First-principles data

According to HSE06, CrIr3 (space group Pm-3m) (remark: doubtful) has a total magnetic moment of 1.48 μB/formula unit.
At the r2SCAN+U+rVV10 level, Cr2O3F (space group Amm2) shows a total magnetic moment of 5.00 μB/formula unit.
According to r2SCAN, calcium ruthenium osmium oxide (Ca2RuOsO6) (space group P21/m, monoclinic) has a total magnetic moment of 4.0 μB/formula unit.
According to HSE06, barium chromium oxide (BaCr2O4) (space group Pmmn, orthorhombic) has a total magnetic moment of 0.00 μB/formula unit.
According to PBEsol, intermetallic IrCo5 (space group Cm, monoclinic) (remark: another spin order may be lower) has a total magnetic moment of 8.17 μB/formula unit.
At the r2SCAN level, Sr2CuSIF2 (space group P4/nmm) shows a total magnetic moment of 0.00 μB/formula unit.
At the r2SCAN level, sodium calcium silicide (Na2CaSi) (space group F-43m, cubic) shows a total magnetic moment of 0.00 μB/formula unit.
According to r2SCAN+rVV10, vanadium telluride (V19Te16) (space group Pm, monoclinic) has a total magnetic moment of 0.00 μB/formula unit.
At the r2SCAN+rVV10 level, sodium chromium bromide (NaCrBr3) (space group C2/c, monoclinic) shows a total magnetic moment of 0.00 μB/formula unit.
According to r2SCAN+U, cesium nickel oxide (Cs4NiO5) (space group P-1, triclinic) (remark: the magnetic order is undecided) has a total magnetic moment of 0.00 μB/formula unit.
At the r2SCAN level, bismuth gallium oxide (BiGaO3) (space group Amm2, orthorhombic) shows a total magnetic moment of 0.00 μB/formula unit.
According to PBE, iron platinum boride (FePt3B4) (space group Cm, monoclinic) has a total magnetic moment of 0.33 μB/formula unit.